Computed values

Within r²SCAN, the (015) facet of MoPt2-type VPt2 (space group Immm, #71) is found to have a vacuum work function of 4.9 eV.